Computed values

Crystal, Space group, Case, Method, Remark, Result
Al2HgSrBr8, No. 148, -, r²SCAN+rVV10, -, Hg 5d electron count per atom (filled states) 10; centroid of the occupied Hg 5d PDOS (E_VBM = 0) -3.84 eV; Al 3p electron count per atom (filled states) 1.5; Br 4p electron count per atom (filled states) 5.5; centroid of the occupied Br 4p PDOS (E_VBM = 0) -2.93 eV
CuAgPdS4, No. 74, pressure: 1.5 GPa, r²SCAN, -, distance from silver to the furthest atom in its first coordination sphere 2.472 Å; volume change -1.851 %
chalcopyrite MgGeP2 (001)/cubic ZnSe (100) interface, -, -, r²SCAN+rVV10, -, shortest interatomic distance across the interface 2.31 Å
ScAg2NaCl6, No. 148, uniaxial strain ∥ [1-100]: +1%, HSE, doubtful: the cell may not be fully relaxed, computed Eg 4.7 eV
BiAuSb2, No. 12, -, r²SCAN+rVV10, -, second-order elastic constant C44 45.1 GPa; second-order elastic constant C55 30.9 GPa; second-order elastic constant C66 23.9 GPa; second-order elastic constant C15 34.2 GPa; second-order elastic constant C25 -14.6 GPa; second-order elastic constant C35 -2.9 GPa
LaAuO3, Pbcm, holes, r²SCAN + spin-orbit coupling, -, thermopower S with 1e+18 carriers/cm³ at 900 K 795 μV/K; thermopower S with 1e+19 carriers/cm³ at 900 K 596 μV/K; thermopower S with 1e+20 carriers/cm³ at 900 K 398 μV/K; thermopower S with 1e+21 carriers/cm³ at 900 K 197 μV/K
Ni4PtRh5, No. 156, -, HSE, doubtful, atomic volume 13 A^3/atom
Bi2Eu4O, No. 139, -, r²SCAN+rVV10, -, first-neighbor distance r(Eu–O) 2.44 Å; first-neighbor distance r(Eu–Bi) 3.33 Å